formula & symmetry & theory & layer electron affinity [eV] & layer thickness between outermost nuclei [Å] & layer spacing in the crystal [Å] & shortest contact between layers [Å] \\
\hline
LuBr2Cl & C2/m & r2SCAN+rVV10 & 2.98 & 3.17 & 6.29 & 3.85 \\